Compound  Space group  System  Functional  Remark  Result
Zn2CoZr6  P-62m, #189  -  r²SCAN  -  C11 170 GPa; C12 79.7 GPa; C13 66.5 GPa; C33 170 GPa; C44 28.1 GPa
Al3Zr5  I4/mcm, #140  ε = -2.25% along [001], all other strain components zero  r²SCAN  -  mean nearest-neighbor separation 2.821 Å; minimum first-shell coordination distance d_min of Al 2.634 Å; maximum first-shell bond length around aluminum 3.085 Å
non-crystalline Sb–Te–Se (22 at.% Sb, 65 at.% Te and 13 at.% Se)  -  -  r²SCAN+rVV10  a learned potential made the glass; this method failed its lab check; its conductivities tend to be low  Allen–Feldman thermal conductivity κAF at T = 600 K 0.158 W/(m·K)
TaVCo2Si2  Pmn21  -  r²SCAN  -  G 137 GPa; elastic modulus 341 GPa
P63/mmc MoTe2(0001) on R-3m GaGeTe(0001)  -  -  r²SCAN+rVV10 with HSE06 band edges  -  valence band discontinuity ΔEv (positive if higher in MoTe2) -0.443 eV; conduction band discontinuity ΔEc (positive if higher in MoTe2) -0.0388 eV
monoclinic Bi2O3(11-1)/thortveitite-type Lu2Si2O7(110) interface  -  -  r²SCAN+rVV10 with HSE06 band edges  -  valence band discontinuity ΔEv (positive if higher in Bi2O3) 1.24 eV; conduction band discontinuity ΔEc (positive if higher in Bi2O3) -2.42 eV
Cr2InSe4 (100)  Fd-3m, #227  outermost layer 2 Se, subsurface 2 Cr and, on the other side, outermost layer In, subsurface 2 Se  r²SCAN  -  avg. surface energy γs 0.45 J/m^2; average isotropic surface stress (positive = tensile) 1.8 N/m
NbFeTe3  P2_1/m, #11  -  r²SCAN+rVV10  -  n(Fe 3d) per atom summed over filled states 6.6; occupied Fe 3d band center relative to the valence band maximum -3.11 eV; n(Nb 4d) per atom summed over filled states 4.3; occupied Nb 4d band center relative to the valence band maximum -2.58 eV; n(Te 5s) per atom summed over filled states 1.8; occupied Te 5s band center relative to the valence band maximum -11.40 eV
c-BN  -  vacancy–beryllium defect pair (Vac_B–Be_B)  PBE0  Be_B–v_B(-3) may not be converged; Be_B–v_B(-4) may not be converged; Be_B–v_B can rearrange into a lower defect  (−3/−4) transition level above the valence band 5.12 eV
In2Se2S  I41md  interstitial Al  r²SCAN+rVV10  may include the filling of a band  voltage for inserting one aluminum atom 0.05 V
TaAlEuO5  C2/c, #15  -  r²SCAN  -  formation energy from the elements -3.30 eV/atom
ordered Sr0.2Ca0.8O  C2/m, #12  -  r²SCAN  -  formation energy from the elements -3.16 eV/atom
La6Mg5Ti5O24  P-1  -  HSE06  -  computed direct band gap 4.10 eV
C6H4CuN2O10  C2/c, #15  -  r²SCAN+U+rVV10  -  formation energy from the elements -0.59 eV/atom
rock-salt MgO  -  boron substituting for magnesium (B_Mg)  HSE06  -  net magnetic moment of the defect with charge +1 0 μB; net magnetic moment of the defect with charge 0 1 μB; net magnetic moment of the defect with charge -1 0 μB
K2PaTe3O12  R-3m  -  r²SCAN  -  average volume per atom 16.5 A^3/atom